Compound  Symmetry  Functional  Volume-normalised absorption cross-section of a small spherical particle in water over 400–700 nm [μm²/μm³]  Volume-normalised absorption cross-section of a small spherical particle in water over 700–1350 nm [μm²/μm³]
Eu3Ga5  Cmcm  r2SCAN  12  5.1
tetragonal Zr2TiRu5B2  P4/mbm  r2SCAN  7.1  4.2
tetragonal YbCr2Si2  I4/mmm  r2SCAN  14  6.4
NbRh5Ge  P4/mmm  r2SCAN  7.4  4.6
C15 LaPt2  Fd-3m  r2SCAN  13  4.2
tetragonal MnPt6Sn  P4/mmm  r2SCAN  11  3.7
hexagonal ScMgAu2Si2  P-6m2  r2SCAN  10  7.6
PaMnFeP2  I-4m2  r2SCAN  11  2.2
rhombohedral VPt2Al4  R-3m  r2SCAN  17  10
monoclinic La6P2Te3S  C2/m  r2SCAN+rVV10  9.3  21
monoclinic Ti2Ta2Nb3  C2/m  r2SCAN  16  3.3
trigonal BaYPd2As2  P-3m1  r2SCAN  21  8.1
monoclinic ScCu3Zn9  C2/m  r2SCAN  15  3.7
rhombohedral Yb2Au3Sn2  R-3m  r2SCAN  17  4.8
ReCl6  R-3  r2SCAN+rVV10  29  3.5
tetragonal LaCoAl4Si2  P4/mmm  r2SCAN  11  4.1
Y9Mg5Pt4  P4/mmm  r2SCAN  22  6.8
tetragonal Ca2RhAu  P4/mmm  r2SCAN  30  4.7
tetragonal PtSn4  P4/nbm  r2SCAN  10  3.0
tetragonal Ir2HfAl  I4/mmm  r2SCAN  14  1.8
Ni7Sn3  C2/m  r2SCAN  22  4.4
HfPd2Au2  C2/m  r2SCAN  12  6.6
tetragonal Cu2PSe4  I-42m  r2SCAN  6.2  10
tetragonal Y2MgRu5B2  P4/mbm  r2SCAN  19  5.2